Calculated properties

BaSrNF (#160) was studied in SevenNet-0 (machine-learned potential), where its unit cell volume (hexagonal axes) equals 259.2 Å³ and its number of formula units Z equals 3.
Within PBE, SiPSe3 (P21/c) is found to have a unit cell volume (Z = 4) of 539.3 Å³.
Within PET-MAD-S 1.6 (machine-learned potential), Hg4ZnS5 (#160) is found to have a cell volume V (hexagonal axes) of 742.2 Å³, a number of formula units Z of 3 and a volume per atom of 24.74 Å³.
Within r²SCAN, Al2TaBiO8 (#3) is found to have a cell volume V of 125.2 Å³ and a number of formula units Z of 1.
Zn4Se3S (#121) was studied in r2SCAN+rVV10, where its unit cell volume equals 346.2 Å³, its number of formula units Z equals 2 and its volume per atom equals 21.64 Å³.
Al2GaP3 (#146) was studied in r2SCAN+D3(BJ), where its cell volume (hexagonal axes, Z = 6) equals 727.7 Å³ and its volume per atom equals 20.21 Å³.
CaIrCuSi2 (#119) was studied in LDA, where its volume of the unit cell (Z = 2) equals 158.4 Å³.
Within LDA, NaCl-type yttrium monosulfide is found to have a unit cell volume (8 atoms) of 158.4 Å³.
Within r2SCAN+rVV10, Cu3GeTe4 (#121) is found to have a unit cell volume of 412.2 Å³ and a number of formula units Z of 2.
Within r²SCAN, Ba3Ag2Zn3 (Cmcm) is found to have a volume of the unit cell (32 atoms) of 985.9 Å³.
Na2CaSnSTe3 (#8) was studied in PET-OMat-S (machine-learned potential), where its volume of the unit cell (Z = 2) equals 611.9 Å³.
Ti2Nb4C3 (#164) was studied in PBE, where its unit cell volume equals 124.8 Å³ and its number of formula units Z equals 1.